Simulation summary

Lu2O3 (100)/ZnPdF6 (01-12); r2SCAN+rVV10 with HSE06 band edges; valence-band offset (film minus the substrate): 2.23 eV; conduction-band offset (film minus the substrate): 4.04 eV
AlAs (110)/AlGaAs2 (112) [zincblende (110)], lattice match 4; r2SCAN+rVV10 with HSE06 band edges (remark: this method missed its lab check); valence-band offset (film minus the substrate): -0.30 eV; conduction-band offset (film minus the substrate): -0.07 eV
SrS (100)/Zn2SnO4 (001) [spinel (100)]; r2SCAN+rVV10 with HSE06 band edges; valence-band offset (film minus the substrate): 1.11 eV; conduction-band offset (film minus the substrate): 1.71 eV
Fddd RuAl2(111) on Immm LiC(101); r2SCAN+rVV10 with HSE06 band edges; valence-band offset (film minus the substrate): 4.23 eV; conduction-band offset (film minus the substrate): 0.180 eV
P4/nmm PbClF(001) on Pbca PdSe2(001); r2SCAN+rVV10 with HSE06 band edges; valence-band offset (film minus the substrate): -2.85 eV
BiAlO3 (11-20)/Cu2GeSe3 (010); r2SCAN+rVV10 with HSE06 band edges; valence-band offset (film minus the substrate): -2.95 eV
P-6m2 InSe(0001) on P4mm BaTiO3(100); r2SCAN+rVV10 with HSE06 band edges; valence-band offset (film minus the substrate): 1.59 eV; conduction-band offset (film minus the substrate): -0.59 eV
ZnSnSb2 (110)/CdSnAs2 (110); HSE06 (remark: not checked against measurements); valence-band offset (film minus the substrate): 0.56 eV; conduction-band offset (film minus the substrate): 0.73 eV
SnF4 (001)/AlInAs2 (001) [zincblende (100)]; r2SCAN+rVV10 with HSE06 band edges; valence-band offset (film minus the substrate): -5.19 eV; conduction-band offset (film minus the substrate): -1.05 eV
P63mc BeO(11-20) on F-43m GaN(110); r2SCAN+rVV10 with HSE06 band edges; valence-band offset (film minus the substrate): -1.67 eV; conduction-band offset (film minus the substrate): 4.92 eV
I-42d ZnSnP2(101) on I-42d ZnGeP2(101); r2SCAN+rVV10 with dielectric-dependent hybrid r2SCAN band edges (remark: not checked against measurements); valence-band offset (film minus the substrate): 0.04 eV; conduction-band offset (film minus the substrate): -0.05 eV
I4/mmm Sm2O2Te(103) on Fd-3m Ge(110); r2SCAN+rVV10 with HSE06 band edges (remark: 4f levels left out); valence-band offset (film minus the substrate): -1.20 eV; conduction-band offset (film minus the substrate): 0.156 eV
ilmenite-type CaSnO3 (10-14)/tetragonal BaTiO3 (110); r2SCAN+rVV10 with HSE06 band edges; valence-band offset (film minus the substrate): -0.572 eV; conduction-band offset (film minus the substrate): 0.947 eV
MgMoN2 (10-12)/rhombohedral BaTiO3 (11-20); r2SCAN+rVV10 with HSE06 band edges; valence-band offset (film minus the substrate): 3.35 eV; conduction-band offset (film minus the substrate): 0.96 eV
F-43m SiC(110) on Fm-3m K2Se(110), fit 4; r2SCAN+rVV10 with HSE06 band edges; valence-band offset (film minus the substrate): -0.205 eV; conduction-band offset (film minus the substrate): -0.942 eV
ZnSiAs2 (101)/AgAlS2 (101); r2SCAN+rVV10 with dielectric-dependent hybrid r2SCAN band edges (remark: this method missed its lab check); valence-band offset (film minus the substrate): 1.25 eV; conduction-band offset (film minus the substrate): -0.78 eV
P21/c Ba3P14(10-1) on P-4m2 Si3Ge(112) [diamond structure (110)]; r2SCAN+rVV10 with HSE06 band edges; valence-band offset (film minus the substrate): -1.22 eV; conduction-band offset (film minus the substrate): 0.387 eV
LiCl (100)/Ca3BiN (110), lattice match 2; r2SCAN+rVV10 with HSE06 band edges; valence-band offset (film minus the substrate): -5.39 eV; conduction-band offset (film minus the substrate): 1.79 eV
I-42d ZnSnSb2(100) on F-43m InSb(100), fit 2; HSE06 (remark: not checked against measurements); valence-band offset (film minus the substrate): 0.10 eV; conduction-band offset (film minus the substrate): 0.37 eV
ZnO (10-10)/SiO2 (110) (I-42d); r2SCAN+rVV10 with HSE06 band edges; valence-band offset (film minus the substrate): 2.57 eV; conduction-band offset (film minus the substrate): -2.73 eV
rhombohedral GeTe (11-20)/La2Hf2O7 (110); r2SCAN+rVV10 with HSE06 band edges; valence-band offset (film minus the substrate): 3.04 eV; conduction-band offset (film minus the substrate): -2.16 eV
F-43m GaAs(100) on P-4m2 AlGaAs2(001) [zincblende (100)], fit 4; r2SCAN+rVV10 with HSE06 band edges (remark: not checked against measurements); valence-band offset (film minus the substrate): 0.27 eV; conduction-band offset (film minus the substrate): -0.17 eV [experiment: the interface of GaAs with Ga0.5Al0.5As: valence band offset = 210 meV (GaAs's edge is the higher, deduced from modulation-doped p-channel heterojunction)]
Fm-3m KF(100) on P63/mmc MoS2(0001); r2SCAN+rVV10 with HSE06 band edges; valence-band offset (film minus the substrate): -2.37 eV; conduction-band offset (film minus the substrate): 4.59 eV
Cs2ZrCl6 (111)/Bi2Te3 (0001); r2SCAN+rVV10 with HSE06 band edges; valence-band offset (film minus the substrate): -2.55 eV; conduction-band offset (film minus the substrate): 2.11 eV